NaTaW3S8 [P63/mmc] by r2SCAN -> unit cell volume 536.9 Å³, number of atoms in the cell 26
PbLa2SnO6 [R3, rhombohedral] by PBEsol -> volume of the unit cell (hexagonal axes, Z = 3) 480.8 Å³
hexagonal tantalum diboride by PBE -> conventional cell volume 27.70 Å³, number of formula units Z 1, volume per atom 9.233 Å³
InAsS [Pnma, orthorhombic] by r²SCAN+rVV10 -> volume of the conventional unit cell (Z = 4) 296.0 Å³
FeCoPd4Ni10 [C2/m, monoclinic] by EAM (force field) -> unit-cell volume 393.6 Å³, number of atoms in the cell 32
BaLaCuS2Se [Cmcm] by PBEsol+D3 -> unit cell volume 598.9 Å³, number of atoms in the cell 24
CsTl2BiBr6 [P2_1, monoclinic] by r²SCAN+rVV10 -> conventional cell volume 738.2 Å³, number of formula units Z 2
Ca2Au3Zn6 [P-62m] by r2SCAN -> unit-cell volume (Z = 1) 211.6 Å³, volume per atom 19.24 Å³
Pd5ZnSe [P4/mmm, tetragonal] by MACE-MPA-0 (machine-learned potential) -> unit cell volume 112.8 Å³, number of atoms in the cell 7
Tl2Cd2CuO6 [I4/mmm, tetragonal] by SevenNet-l3i5 (machine-learned potential) -> unit cell volume 309.4 Å³, number of atoms in the cell 22
H2V2O5 [C2/m, monoclinic] by PBEsol -> cell volume V (Z = 2) 163.1 Å³
Ag3BiSe4 [Amm2, orthorhombic] by MACE-MPA-0 (machine-learned potential) -> cell volume 436.9 Å³, number of formula units Z 2
Pt2Ag [P-3m1, trigonal] by r2SCAN -> unit-cell volume 47.28 Å³, number of atoms in the cell 3
HgPb2SnS4 [Cmmm, orthorhombic] by r2SCAN -> conventional cell volume 396.2 Å³, number of formula units Z 2
Hf2TiS4Se2 [P3m1, trigonal] by SevenNet-l3i5+D3(BJ) (machine-learned potential) -> unit cell volume 192.9 Å³, number of formula units Z 1, volume per atom 21.43 Å³
cesium calcium chloride [P6_3/mmc, hexagonal] by r²SCAN+rVV10 -> unit cell volume (30 atoms) 943.2 Å³
MnTiVS4 [Cm, monoclinic] by PET-OMat-S (machine-learned potential) -> conventional cell volume 220.5 Å³, number of formula units Z 2
MgBe2N2 [R-3m] by HSE06+D3 -> unit cell volume (hexagonal axes, 15 atoms) 132.3 Å³, volume per atom 8.820 Å³
MgCd4TeS4 [I-4, tetragonal] by r²SCAN+rVV10 -> volume of the unit cell 522.2 Å³, number of atoms in the cell 20
Ba5TeS4 [R-3m, rhombohedral] by r²SCAN+rVV10 -> unit cell volume (hexagonal axes, 30 atoms) 1038 Å³, volume per atom 34.60 Å³
La4P4SeS3 [Pmn2_1, orthorhombic] by PET-OMAD-S+D3(BJ) (machine-learned potential) -> unit cell volume 531.3 Å³, number of atoms in the cell 24
SrCaZn4N4 [P-3m1, trigonal] by r2SCAN -> cell volume V 128.2 Å³, number of atoms in the cell 10, volume per atom 12.82 Å³
barium selenite [P2_1/m, monoclinic] by MACE-MPA-0 (machine-learned potential) -> conventional cell volume (10 atoms) 185.2 Å³, volume per atom 18.52 Å³
h-boron nitride [P6_3/mmc, hexagonal] by r²SCAN+rVV10 -> cell volume V (4 atoms) 35.04 Å³
Cs2SrPbBi2 [P-4m2, tetragonal] by PBEsol+D3 -> volume of the conventional unit cell (6 atoms) 268.0 Å³
Mg2OsH6 [R-3, rhombohedral] by r²SCAN+rVV10 -> conventional cell volume (hexagonal axes, 27 atoms) 217.9 Å³
Nd3W2N6 [I4/mmm, tetragonal] by r2SCAN -> cell volume (22 atoms) 308.7 Å³
cinnabar-type mercuric oxide by HSE06+D3(BJ) -> volume of the conventional unit cell 97.90 Å³, number of formula units Z 3, volume per atom 16.32 Å³
RbCr5S8 [C2/m] by r2SCAN -> unit cell volume 530.9 Å³, number of formula units Z 2
Ta2WMoSe8 [Imm2] by r²SCAN+rVV10 -> volume of the unit cell (24 atoms) 517.5 Å³
NdTiTaO6 [P312] by r²SCANh -> unit cell volume 118.0 Å³, number of atoms in the cell 9, volume per atom 13.11 Å³
vulcanite (copper monotelluride) by PBEsol -> unit cell volume 88.08 Å³, number of atoms in the cell 4